DFT results

NaEuW$_{2}$O$_{6}$ in Fm-3m, no. 225 by r2SCAN → net moment 6.87 μB/formula unit
KAg$_{2}$SbS$_{4}$ in I-42m, no. 121 by r2SCAN → net moment 0.00 μB/formula unit
NbVRh$_{4}$Sn$_{2}$ in Cmmm, no. 65 by rSCAN (remark: not the ground state) → net moment 2.27 μB/formula unit
Cs2Ti3O7 in C2/c by r2SCAN+rVV10 → net moment 0.00 μB/formula unit
CdZnMnTe$_{3}$ in Imm2, no. 44 by r2SCAN → net moment 0.00 μB/formula unit
GeSe$_{3}$S in Pbcm, no. 57 by r2SCAN+rVV10 → net moment 0.00 μB/formula unit
Mg$_{2}$Pt$_{9}$Ir in P4/mmm, no. 123 by PBEsol+SOC (remark: doubtful) → net moment 0.91 μB/formula unit
LuNbO$_{3}$ in Pnma, no. 62 by r2SCAN+rVV10 → net moment 0.00 μB/formula unit
ScZr3Cd4 in Im-3m by PBE → net moment 0.00 μB/formula unit
Th$_{2}$PON in Amm2, no. 38 by r2SCAN → net moment 0.00 μB/formula unit
Bi$_{2}$MgTiO$_{6}$ in Pc, no. 7 by r2SCAN+rVV10 → net moment 0.00 μB/formula unit
Fe4O5F3 in Pc by r2SCAN+U → net moment 0.00 μB/formula unit
BaCuVS$_{4}$ in I-4, no. 82 by PBE → net moment 0.00 μB/formula unit
ZrFeRh$_{4}$ in F-43m, no. 216 by GAM (remark: another spin order may be lower) → net moment 4.65 μB/formula unit
ludwigite-type Cu$_{2}$CoO$_{2}$(BO$_{3}$) by r2SCAN+U → net moment 0.00 μB/formula unit
Cs$_{16}$TlAg$_{8}$Bi$_{7}$Cl$_{48}$ in Fm-3m, no. 225 by HSEsol → net moment 0.00 μB/formula unit
Be$_{2}$C in Fm-3m, no. 225 by r2SCAN+rVV10 → net moment 0.00 μB/formula unit
CuFeP in P-62m, no. 189 by vdW-DF (remark: another spin order may be lower) → net moment 1.97 μB/formula unit
LiMgPO4 in R3 by r2SCAN → net moment 0.00 μB/formula unit
Na2UF6 in P321, No. 150 by HSE06 (remark: other calculations of this phase find no net moment) → net moment 2.00 μB/formula unit
Mn$_{2}$Ir$_{3}$Au$_{3}$ in P-4m2, no. 115 by r2SCAN (remark: another spin order may be lower) → net moment 8.14 μB/formula unit
Pt5Al2B in Cmmm by PBE → net moment 0.00 μB/formula unit
Co$_{2}$Si in Fm-3m, no. 225 by PBEsol (remark: doubtful; other calculations of this phase find no net moment) → net moment 0.51 μB/formula unit
NaP$_{2}$N$_{4}$H in P1, no. 1 by HSE06 → net moment 0.00 μB/formula unit